Computed values

Q: What does r2SCAN meta-GGA give for Sc₂Co₂Cu (P4/mbm, no. 127)?
A: The magnetization is 0.23 T and the spin polarization at the Fermi level is -30 %.